We ran r2SCAN+rVV10 on InBiSe2 [#164] and found that its density is 6.91 g/cm³ and its cohesive energy is 3.06 eV/atom. When CrFeMnO4 [#74] is calculated with r2SCAN, the largest atomic moment is 3.87 μB, the magnetisation is 0.47 T and the lead of parallel spins over the best other order is -268.1 meV per magnetic atom. Experiment gives CrFeMnO4 (spinel, Fd-3m) a saturation moment per atom of 0.03 μB. We ran r2SCAN on kawazulite (Bi2Te2Se) and found that its electronic permittivity is 19.92. We ran r2SCAN+rVV10 on LiInSi2Se6 [Cc] and found that its theoretical band gap is 2.38 eV. We ran a test of r2SCAN+U's magnetic order (no splitting calculated) on Fe2MnLi3F12 [#44] and found that its mean altermagnetic splitting in HSE06 is 0.000 eV. We ran HSE06 on BeSm2CaO5 [#26] and found that its volume is 11.8 Å³ per atom. When LiLaPbSi [Cmcm] is calculated with phonons alone in PBEsol, at 300 K, the mean free path of electrons at 300 K is 15.2 nm. We ran PBE on ordered Ti3In0.5Al0.5C [#123] and found that its formation energy is -0.60 eV per atom. We ran PBEsol on OsTi [#221] (lattice fixed to that of HfOs) (remark: doubtful) and found that its mean Fermi velocity is 5.049 10⁵ m/s. We ran r2SCAN on hcp Y [P63/mmc] and found that its lowest optical phonon at the zone centre (negative if imaginary) is 84.88 cm⁻¹, its resistivity from phonons at 300 K (in the basal plane) is 90.29 μΩ cm, its electron-phonon coupling constant λ is 0.717 and its electrons' mean free path at 300 K is 1.965 nm. In the lab, it shows a resistivity of 72.5 μΩ cm (single crystal, in the basal plane, 298 K) and an electron–phonon coupling constant of 0.3 (α). When CoGd2BaO5 [#71] is calculated with r2SCAN+U, the magnetic moment is 0.00 μB per atom. We ran r2SCAN+rVV10 on AgLi2CsPo2 [#12] and found that its bulk modulus is 20 GPa.